Simulation summary

At the r2SCAN+rVV10 level, ZnKSb (P6$_3$/mmc, no. 194) shows an isochoric specific heat at 298 K of 0.320 J/(g K).